Calculated properties

formula & space group & theory & remark & result \\
\hline
Ti8VGa2 & Immm & r²SCAN & - & energy above hull 74 meV/atom; cohesive energy 4.53 eV/atom; states at Fermi level 0.94 per eV per atom; unenhanced Sommerfeld coefficient 24.4 mJ/(mol K²); density 5.23 g/cm³ \\
amorphous Hf60La40 oxide & - & r2SCAN+rVV10 & a learned potential made the glass & vibrational entropy at 300 K 2.74 k_B per atom; zero-point energy 60.2 meV/atom \\
MnInAlSe4 & I-4 & r2SCAN+rVV10 & - & vibrational entropy (50 K) 38.5 J/(mol K); vibrational entropy (100 K) 98.0 J/(mol K); vibrational entropy (200 K) 190.4 J/(mol K); vibrational entropy (298 K) 253.4 J/(mol K); vibrational entropy (600 K) 371.0 J/(mol K); vibrational entropy (1000 K) 459.2 J/(mol K) \\
NiSeO4 & Cmcm & r2SCAN+U & - & isochoric heat capacity (50 K) 13.8 J/(mol K); isochoric heat capacity (100 K) 43.8 J/(mol K); isochoric heat capacity (200 K) 85.8 J/(mol K); isochoric heat capacity (298 K) 108.0 J/(mol K); isochoric heat capacity (600 K) 135.0 J/(mol K); isochoric heat capacity (1000 K) 144.0 J/(mol K) \\